| compound | symmetry | functional | remark | bulk modulus [GPa] | experiment |
|---|---|---|---|---|---|
| Ti3WRu2 | P4/mmm | r2SCAN | - | 220 | - |
| Ti3ZnB4 | Pmmm | r2SCAN | - | 201 | - |
| Sc2NbCo2 | Immm | r2SCAN | - | 114 | - |
| fcc silver | - | r2SCAN | - | 103 | bulk modulus = 104 GPa (300 K) |
| Cu6SnWSeS7 | R3m | PET-MAD-S 1.6 (machine-learned potential) | - | 58 | - |
| SrCu2S2 | Pnma | r2SCAN | - | 80 | - |
| quaternary Heusler CrFeCoGe | F-43m | LDA | - | 263 | - |
| La2Mg4RuPt | Amm2 | r2SCAN | - | 56 | - |
| NiV2O6 | P-1 | r2SCAN | - | 113 | - |
| Ni2Rh2GeSi | P4mm | r2SCAN | - | 222 | - |
| Hg2CdTe3 | Cc | r²SCAN+rVV10 | - | 43 | - |
| SrNiIn6 | P4/mmm | r2SCAN | - | 55 | - |
| V5Ge | Cmmm | PBEsol | - | 198 | - |
| Y4CoZn3 | P4/mmm | r2SCAN | - | 67 | - |
| Sr2BiVO6 | Cmc21 | r2SCAN | - | 59 | - |
| Sc2SnSe4 | Pnma | r²SCAN+rVV10 | - | 55 | - |
| CaTaIr2Al | I-4m2 | r2SCAN | - | 148 | - |
| Ni8Ir18Au | Immm | r2SCAN | - | 324 | - |
| Ca2(O2)F2 | C2/m | r2SCAN | - | 94 | - |
| La2Rh4FeBi3 | P-4m2 | PBEsol | not the ground state | 119 | - |
| VFe2Pt2 | C2/m | r2SCAN | - | 194 | - |
| Hf5NbN6 | C2/m | r2SCAN | - | 284 | - |
| Na4Br3F | Pm-3m | PBEsol+D3(BJ) | - | 28 | - |
| Y2NiAu3Al4 | P-4m2 | r2SCAN | - | 114 | - |